Computed values

r2SCAN gives Al (aluminum) (space group P-62m, No. 189) a lightness (L*) of 97, an a* of 0.00, a b* (CIELAB color) of 0.00 and a CIELAB chroma C* of 0.00.